Computed values

a fit to the RPA's screening (on r²SCAN's bands) gives CdMgS4Zn2 [I-42m] an inverse screening length of 1.24 Å⁻¹.

a fit to the RPA's screening (on r²SCAN's bands) gives O3Sn2 [R-3] an inverse screening length of 1.26 Å⁻¹.